DFT results

| crystal | symmetry | measured | functional | formation energy [eV/atom] |
|---|---|---|---|---|
| Cl2 I1 K1 Li2 | I-42m | - | LDA | -1.92 |
| La1 P2 Rh5 Sn1 | P4/mmm | - | r²SCAN | -0.85 |
| Ba1 Ca2 Mg1 | P4mm | - | HSE06 | -0.03 |
| ZrNiIr | P63/mmc | - | r²SCAN | -0.71 |
| Au1 Ca1 La1 Te3 | Cmcm | - | r²SCAN+rVV10 | -1.38 |
| Al1 Ca1 H6 Li1 | P-31c | - | r²SCAN | -0.39 |
| Gd1 O2 Sc1 | R-3m | - | r²SCAN | -3.09 |
| Hf2 N1 Sc2 Sn2 | I4/mmm | - | r²SCAN | -0.96 |
| Y12MgFe6 | Im-3 | - | r²SCAN | 0.07 |
| Mg4SSe2Te | C222 | - | PET-OMat-S (machine-learned potential) | -1.18 |
| Ga3 Y1 Zn1 | I4mm | - | PET-OMAD-S (machine-learned potential) | -0.44 |
| ScCoP | P21/m | - | r²SCAN | -1.12 |
| Ga1 Ni1 Tm1 | Pnma | - | r²SCAN | -0.70 |
| As1 Ba1 Mg2 P1 | P3m1 | - | PET-OMat-S (machine-learned potential) | -0.94 |
| Co1 Fe2 | P-3m1 | - | r²SCAN | -0.17 |
| O14 P4 Pb1 Pd1 Si1 | P2_1/m | - | r²SCAN | -2.20 |
| wurtzite BeO | P6_3mc | formation enthalpy -143.1 kcal/mol (298 K) | PBEsol | -2.81 |
| Ir1 Na4 O6 Sb1 | C2 | - | r²SCAN | -1.62 |
| C14H12O4 | P-1 | - | r²SCAN+rVV10 | -0.28 |
| S3 Sn1 Sr2 | C2/c | - | MACE-MPA-0 (machine-learned potential) | -1.56 |
| Co1 Pd2 | Immm | - | SevenNet-0 (machine-learned potential) | 0.06 |
| Ag2 Cd1 S1 Sn1 Te3 | Cc | - | r²SCAN | -0.30 |
| MgHg2Zn2Se5 | R3m | - | PET-OMat-S (machine-learned potential) | -0.59 |
| LaIrZn | Pnma | - | r²SCAN | -0.68 |
| Cu1 Rh2 Ti3 | P4/mmm | - | r²SCAN | -0.56 |
| Hf1 Mo2 Se4 Te2 | P3m1 | - | r²SCAN+rVV10 | -0.75 |
| H1 La1 S1 Te1 | Pm | - | WC | -1.09 |
| Al2 As1 Ga4 Sb5 | C2 | - | PET-OMAD-S (machine-learned potential) | -0.15 |
| Al3 Mo1 Zr4 | P4/mmm | - | r²SCAN | -0.35 |
| Ag1 I4 Sc1 | P2/m | - | r²SCAN+rVV10 | -1.02 |
| Li2 O3 Sn1 | Cmc2_1 | - | MACE-MPA-0+D3(BJ) (machine-learned potential) | -1.99 |
| Cs2 H6 Mn1 Rh1 | P-3m1 | - | r²SCAN | -0.27 |